Calculated properties

We ran r2SCAN meta-GGA on TiFeRhSn in F-43m and found that its cell volume V (Z = 4) is 240.6 Å³ and its volume per atom is 15.04 Å³.
When Ga3AlN4 in R3m is calculated with MACE-MPA-0 (machine-learned potential), the cell volume V (hexagonal axes) is 274.1 Å³ and the number of formula units Z is 3.
We ran r2SCAN+rVV10 on LaCo<sub>2</sub>Zn<sub>5</sub> in Immm and found that its cell volume V (16 atoms) is 252.4 Å³.
We ran MACE-MPA-0 (a learned potential that was trained on PBE), at its own relaxed structure and not DFT's on cubic SrF2 in Fm-3m and found that its cell volume V (12 atoms) is 203.5 Å³.
We ran PET-OMat-S (machine-learned potential) on ScTaTi<sub>4</sub> in F-43m and found that its cell volume V (24 atoms) is 448.7 Å³.
We ran SOGGA on EuAgTeF in P4/nmm and found that its cell volume V is 165.4 Å³ and its number of formula units Z is 2.
When Cs<sub>2</sub>MgPb in Cmcm is calculated with SOGGA, the cell volume V is 735.7 Å³ and the number of atoms in the cell is 16.
When zincblende aluminum antimonide is calculated with r2SCAN+rVV10, the cell volume V is 234.6 Å³, the number of formula units Z is 4 and the volume per atom is 29.33 Å³.
We ran PET-OMat-S (machine-learned potential) on V6GaSb in Pm-3 and found that its cell volume V (8 atoms) is 115.6 Å³.
We ran r2SCAN meta-GGA on BaPbTi<sub>2</sub>O<sub>6</sub> in P4mm and found that its cell volume V (Z = 1) is 126.7 Å³ and its volume per atom is 12.67 Å³.
We ran r2SCAN+U on β-lithium vanadyl phosphate and found that its cell volume V (32 atoms) is 335.0 Å³.
When Nb4Ni in Fmmm is calculated with vdW-DF2, the cell volume V is 354.2 Å³ and the number of atoms in the cell is 20.
We ran DFT (PBEsol) on MoPd8 in I4/mmm and found that its cell volume V is 261.3 Å³ and its number of formula units Z is 2.
We ran r2SCAN meta-GGA on YFeCo in Imma and found that its cell volume V is 193.4 Å³, its number of atoms in the cell is 12 and its volume per atom is 16.12 Å³.
When MgAl<sub>2</sub>Se<sub>4</sub> in I-42m is calculated with r2SCAN meta-GGA, the cell volume V is 353.1 Å³ and the number of atoms in the cell is 14.
When CsBaSb<sub>4</sub> in Pm is calculated with revPBE+D3(BJ), the cell volume V (Z = 1) is 228.7 Å³ and the volume per atom is 38.11 Å³.
We ran r2SCAN meta-GGA on defect chalcopyrite mercury thiogallate and found that its cell volume V (14 atoms) is 320.2 Å³.
We ran SCAN on Mo<sub>2</sub>IrRh in Cmmm and found that its cell volume V is 115.0 Å³, its number of atoms in the cell is 8 and its volume per atom is 14.37 Å³.
We ran r2SCAN+rVV10 on Ba3P2 in Ia-3 and found that its cell volume V (80 atoms) is 3360 Å³.
When CaAcInBr6 in P-31c is calculated with r2SCAN+rVV10, the cell volume V (18 atoms) is 684.9 Å³ and the volume per atom is 38.05 Å³.
We ran DFT (PBE) on TbNiB4 in I4/mmm and found that its cell volume V is 485.3 Å³ and its number of formula units Z is 8.
We ran HSEsol on defect chalcopyrite zinc gallium selenide in I-4 and found that its cell volume V is 328.9 Å³ and its number of formula units Z is 2.
We ran r2SCAN meta-GGA on Zr<sub>3</sub>Nb<sub>2</sub>Al<sub>3</sub> in P6<sub>3</sub>/mcm and found that its cell volume V (Z = 2) is 309.4 Å³.
We ran r2SCAN meta-GGA on K<sub>2</sub>Ag<sub>3</sub>S<sub>2</sub>I in R-3m and found that its cell volume V (hexagonal axes) is 764.6 Å³ and its number of atoms in the cell is 24.
We ran PET-OMAD-S (machine-learned potential) on TaRu in P4/nmm and found that its cell volume V is 62.62 Å³ and its number of formula units Z is 2.
When cesium hexachlororhenate in Fm-3m is calculated with DFT-LDA, the cell volume V is 947.3 Å³, the number of atoms in the cell is 36 and the volume per atom is 26.31 Å³.
We ran HSE06 hybrid DFT on Lu<sub>2</sub>TeS in R3m and found that its cell volume V (hexagonal axes) is 277.5 Å³ and its number of formula units Z is 3.
When MoPt2Zn in P4/mmm is calculated with rMS-RPBEl, the cell volume V is 58.23 Å³ and the number of formula units Z is 1.
We ran DFT (PBEsol) on LaGaO3 in Imma and found that its cell volume V (20 atoms) is 234.2 Å³.
We ran mBEEF on magnesium hexafluorozirconate in Fm-3m and found that its cell volume V is 506.4 Å³, its number of atoms in the cell is 32 and its volume per atom is 15.82 Å³.
When TlBa<sub>2</sub>UO<sub>6</sub> in Fm-3m is calculated with r2SCAN+U, the cell volume V (Z = 4) is 662.8 Å³.
We ran r2SCAN meta-GGA on Rh<sub>2</sub>PdCu<sub>9</sub> in P4/mmm and found that its cell volume V is 146.6 Å³ and its number of atoms in the cell is 12.